Simulation summary

crystal; space group; method; total spin moment [μB per formula unit]
1T-germanium diiodide; -; r2SCAN+rVV10; 0.00
tetragonal ZnSnN2 (zinc tin nitride); P-4m2; r2SCAN+rVV10; 0.00
tetragonal FeCo4Ni4; I4/mmm; DFT (r2SCAN); 13.11
monoclinic Ge2Si; C2/m; DFT (r2SCAN); 0.00
trigonal Sn2Te3; P-3m1; rev-vdW-DF2; 0.00
Lu4SeSI4; R-3m; r2SCAN+D4; 0.00
rhombohedral PtNi; R-3m; DFT-PBEsol; 0.98
orthorhombic P2O3F4 (pyrophosphoryl fluoride); Cmcm; HSE06+D3; 0.00